{"compound": "Ba₂YInS₅", "space_group": "Cmc2₁", "method": "r2SCAN+rVV10", "electron effective mass for density of states calculations [mₑ]": 0.36, "conduction-band effective DOS at 300 K [per cm³]": 5.5e+18, "splitting between the lowest and second-lowest conduction bands [eV]": 0.33, "hole effective mass [mₑ]": 1.4, "valence-band density-of-states effective mass [mₑ]": 1.7, "effective density of states in the valence band at 300 K [per cm³]": 5.5e+19}
{"compound": "K₂AgYI₆", "space_group": "R3", "method": "evGW0@PBEsol", "theoretical min. direct gap [eV]": 4.782}
{"compound": "VFeB", "space_group": "Cmcm", "method": "r2SCAN+SOC", "theoretical maximum energy product [kJ/m³]": 127, "magnetization due to electron spin [T]": 0.80}
{"compound": "ErZnGa", "space_group": "P6₃/mmc", "method": "r²SCAN", "stiffness coefficient c11 [GPa]": 192, "stiffness coefficient c12 [GPa]": 45.6, "stiffness coefficient c13 [GPa]": 50.2, "stiffness coefficient c33 [GPa]": 109, "stiffness coefficient c44 [GPa]": 72.7}